Simulation summary

strontium nickelate (SrNiO₃) (P6₃mc) by HSEsol → theoretical band-gap energy 2.86 eV
Li₃Y₃SnS₈ (R3̄m) by HSE06 hybrid DFT → theoretical band-gap energy 1.68 eV
NbNi2 (Fd-3m), -0.8% biaxial strain in the (001) plane by MN15-L → theoretical band-gap energy 0.00 eV
α-cesium perrhenate (I4₁/amd), pressure: 2 GPa by r2SCAN0 → theoretical band-gap energy 6.74 eV